compound; symmetry; system; method; result
Ba3AuN; P21/m; -; r2SCAN+rVV10; "energy above hull 88 meV/atom; cohesive energy 3.65 eV/atom; states at Fermi level 0.50 per eV per atom; unenhanced Sommerfeld coefficient 5.95 mJ/(mol K²); density 5.70 g/cm³; formation energy with spin-orbit coupling -0.591 eV/atom"
Sc4Ru7Si6; Im-3m, cubic; -; DFT (r2SCAN); "energy above hull 99 meV/atom; cohesive energy 5.97 eV/atom; states at Fermi level 0.60 per eV per atom; unenhanced Sommerfeld coefficient 23.8 mJ/(mol K²); density 6.87 g/cm³"
V2P5O16; P2/c, monoclinic; -; DFT (r2SCAN); "energy above hull 0.0 meV/atom; cohesive energy 5.53 eV/atom; states at Fermi level 0.18 per eV per atom; unenhanced Sommerfeld coefficient 9.7 mJ/(mol K²); density 2.67 g/cm³"
Y2Ir2Co; Immm, orthorhombic; P = 5 GPa; PBEsol+DMFT; electronic heat capacity coefficient γ 42.510 mJ/(mol K²)
TiTeSe2S2; P-1; -; PBEsol+DMFT; electronic heat capacity coefficient γ 0.318 mJ/(mol K²)
Co2Se2ICl; Pmm2; -; r2SCAN+rVV10; "energy above hull 107 meV/atom; cohesive energy 3.43 eV/atom; states at Fermi level 0.12 per eV per atom; unenhanced Sommerfeld coefficient 1.68 mJ/(mol K²); density 5.66 g/cm³; formation energy with spin-orbit coupling -0.407 eV/atom"
Yb6Mn23; Fm-3m; -; DFT (r2SCAN); "energy above hull 0.0 meV/atom; cohesive energy 3.05 eV/atom; states at Fermi level 0.84 per eV per atom; unenhanced Sommerfeld coefficient 57.7 mJ/(mol K²); density 7.42 g/cm³; formation energy with spin-orbit coupling -0.084 eV/atom"
Zr4C3P; R-3m, rhombohedral; -; DFT (r2SCAN); "energy above hull 16 meV/atom; cohesive energy 7.25 eV/atom; states at Fermi level 0.15 per eV per atom; unenhanced Sommerfeld coefficient 2.80 mJ/(mol K²); density 6.24 g/cm³"
BaGeN2; Pbca, orthorhombic; -; r2SCAN, harmonic; "ratio of the lowest phonon gap's upper edge to its lower (1 if there is no gap) by r2SCAN 1.24; zero-point energy by r2SCAN 60.6 meV per atom; vibrational entropy at 298 K by r2SCAN 97.2 J/(mol K)"
YScZn2Sn2; P63/mmc, hexagonal; -; DFT (r2SCAN); "energy above hull 30 meV/atom; cohesive energy 3.51 eV/atom; states at Fermi level 0.18 per eV per atom; unenhanced Sommerfeld coefficient 2.52 mJ/(mol K²); density 6.38 g/cm³; formation energy with spin-orbit coupling -0.579 eV/atom"
Rb2Au2Sn; C2/c, monoclinic; -; DFT (r2SCAN); "energy above hull 76 meV/atom; cohesive energy 2.65 eV/atom; states at Fermi level 0.22 per eV per atom; unenhanced Sommerfeld coefficient 2.55 mJ/(mol K²); density 7.11 g/cm³; formation energy with spin-orbit coupling -0.312 eV/atom"
TaIr2; C2/m, monoclinic; -; DFT (r2SCAN); "energy above hull 60 meV/atom; cohesive energy 8.06 eV/atom; states at Fermi level 0.61 per eV per atom; unenhanced Sommerfeld coefficient 4.32 mJ/(mol K²); density 20.43 g/cm³; formation energy with spin-orbit coupling -0.667 eV/atom"